Computed values

ordered InSb0.25As0.75 (P-43m, cubic) / r2SCAN+rVV10 / mean linear thermal expansion at 300 K 5.2 ppm/K / mean linear thermal expansion from 300 to 1000 K 5.5 ppm/K / fully quasi harmonic thermal expansion at 300 K 5.3 ppm/K / mean Gruneisen parameter at 300 K 0.64 / thermal pressure at 300 K 0.86 MPa/K / zero point swelling 0.28 % of volume
pyrite-type PtP2 (Pa-3) / DFT-r2SCAN / mean linear thermal expansion at 300 K 5.2 ppm/K / mean linear thermal expansion from 300 to 1000 K 6.0 ppm/K / fully quasi harmonic thermal expansion at 300 K 5.3 ppm/K / mean Gruneisen parameter at 300 K 1.35 / thermal pressure at 300 K 2.9 MPa/K / zero point swelling 0.42 % of volume